First-principles data

crystal & space group & functional & result \\
\hline
Sn$_{6}$Se$_{5}$Te & P$\bar{3}$m1 & DFT-PBEsol & unit cell volume (12 atoms) 323.6 Å³ \\
CaH$_{4}$O$_{2}$BrCl & Cm & AM05 & volume of the unit cell (Z = 2) 319.9 Å³ \\
HfZrTaCu & I4/mmm & DFT-r2SCAN & unit cell volume 300.0 Å³; number of atoms in the cell 16 \\
CuInSe2 & C2 & HSE06+D3(BJ) & cell volume V (Z = 2) 175.3 Å³; volume per atom 21.92 Å³ \\
Al2SiS & I-42d & PET-OMAD-S (machine-learned potential) & cell volume V (16 atoms) 344.2 Å³ \\
LiC$_{2}$O$_{2}$ & C2/m & DFT-r2SCAN & unit cell volume (Z = 4) 219.4 Å³; volume per atom 10.97 Å³ \\
W3Ti & Fm-3m & r²SCAN+SOC & volume of the unit cell (16 atoms) 252.4 Å³ \\
FeAu$_{2}$RhO$_{4}$ & P2/m & r²SCAN+U & cell volume 100.6 Å³; number of atoms in the cell 8 \\
SnGeSb$_{2}$Te$_{2}$Se$_{3}$ & Cm & DFT-PBE & cell volume V 545.1 Å³; number of atoms in the cell 18 \\
MgZr & R-3m & PET-OMat-S (machine-learned potential) & volume of the conventional unit cell (hexagonal axes, Z = 3) 135.5 Å³ \\
Sc$_{2}$VPO$_{8}$ & I$\bar{4}$m2 & DFT-HSE06 & conventional cell volume 267.4 Å³; number of formula units Z 2 \\
SnSi$_{3}$ & R3m & DFT-r2SCAN & unit-cell volume (hexagonal axes, 12 atoms) 281.8 Å³ \\
Hf$_{2}$AsO$_{2}$ & I4/mmm & DFT-r2SCAN & volume of the conventional unit cell 141.5 Å³; number of formula units Z 2 \\
NaTi(CN$_{2}$)$_{2}$ & Pbcn & DFT-r2SCAN & unit cell volume (32 atoms) 377.9 Å³; volume per atom 11.81 Å³ \\
BeHgGe$_{2}$As$_{4}$ & I$\bar{4}$2m & PET-MAD-S 1.6 (machine-learned potential) & volume of the unit cell (Z = 2) 359.8 Å³; volume per atom 22.49 Å³ \\
Hf$_{2}$C & P$\bar{3}$m1 & PET-OMat-S (machine-learned potential) & cell volume V (Z = 1) 49.70 Å³; volume per atom 16.57 Å³ \\